Calculated properties

Calculations on Ca3In2O6 (I4/mmm) (at 12 GPa) with r2SCAN-L yield an onset of strong absorption (10 per μm) of 4.434 eV, a reflectance at 589 nm of 12.75 %, a refractive index at 589 nm of 2.111, an extinction coefficient at 589 nm of 0.000, a refractive index at 193 nm of 2.553 and an extinction coefficient at 193 nm of 0.991.

With HSE06, we obtain for Ho3GaTe2 (Immm) (remark: 4f levels left out) a calculated band gap of 0.0 eV.

With HSE06, we obtain for a randomly mixed alloy of In2O2.812Se0.188 (Ia-3) a calculated band gap of 1.8 eV.

Calculations on LaIn3Cl6 (P21/c) with r2SCAN+rVV10 yield an energy above hull of 81 meV/atom, a cohesive energy of 3.68 eV/atom and a density of 3.68 g/cm³.

Calculations on SnGe2SeTe2 (P-3m1) ((11-20) biaxial strain, ε = +3%) with GGA-PBEsol yield a density of states within about 0.2 eV of the Fermi level of 0.043 states/eV per atom, an energy relative to the unstrained cell of 15.58 meV/atom and a mean in-plane stress, positive in tension of 3.105 GPa.

Calculations on the S_N-Va_Al associate in AlN with PBE0 (remark: S_N–v_Al can rearrange into a lower defect; v_Al can rearrange into a lower defect) yield a binding energy (positive if they attract) (S_N(+1) + v_Al(0) → S_N–v_Al(+1)) of 2.18 eV, a binding energy (positive if they attract) (S_N(+1) + v_Al(-1) → S_N–v_Al(0)) of 2.61 eV, a binding energy (positive if they attract) (S_N(+1) + v_Al(-2) → S_N–v_Al(-1)) of 2.98 eV and a binding energy (positive if they attract) (S_N(+1) + v_Al(-3) → S_N–v_Al(-2)) of 3.34 eV.

Calculations on electrons in Sb4Se3S3 (P21/m) with r2SCAN+SOC (remark: The undoped crystal's own electrons and holes change the coefficient by 10 μV/K or more up to 10¹⁸ per cm³ at 900 K, and the second set's often at heavier doping and lower temperature too. Those values hang on the gap, and on giving electrons and holes the same relaxation time. r2SCAN usually makes a gap too narrow. HSE06 gives these bands a gap of 1.47 eV) yield a highest power factor over relaxation time (300 K) of 7.3 ×10¹⁰ W/(m K² s), a highest power factor over relaxation time (600 K) of 14 ×10¹⁰ W/(m K² s) and a highest power factor over relaxation time (900 K) of 22 ×10¹⁰ W/(m K² s).

With r2SCAN+rVV10, we obtain for a R-3m strontium cyanamide (11-20)/I-42d copper indium diselenide (101) junction, fit 2 a work of separation of 1.05 J/m², a shortest distance across of 2.17 Å and an interface dipole of -2.10 eV.

With r2SCAN with HSE06 band edges, we obtain for Cu on In's site in CuHg2InS4 (Pmn21) (remark: further charges may be stable) a unpaired electrons (charge -1) of 1.

With r2SCAN+rVV10 with HSE06 band edges, we obtain for the P21/m zirconium trisulfide (001)/Ia-3 yttrium oxide (110) heterojunction a valence offset (film less substrate) of -0.70 eV and a conduction offset (film less substrate) of -4.42 eV.

Calculations on LuAu3Al7 (R-3c) with r²SCAN yield a plasma frequency of 3.52 eV, a rms Fermi velocity of 6.80 ×10⁵ m/s, a resistivity times mean free path of 28.6 ×10⁻¹⁶ Ω m², a lowest plasma frequency of 2.15 eV, a highest plasma frequency of 4.03 eV and a resistivity times mean free path along best axis of 22.5 ×10⁻¹⁶ Ω m².

Calculations on N migration by the vacancy mechanism in Y3Al5O12 (garnet, on O's site, paired with a vacancy of O, charge -1) with RPA+ on r2SCAN's orbitals (remark: At the highest saddle the closed shell isn't the lowest electronic state; this method missed its lab check) yield a migration barrier (along [1 -1 -1]) of 3.48 eV.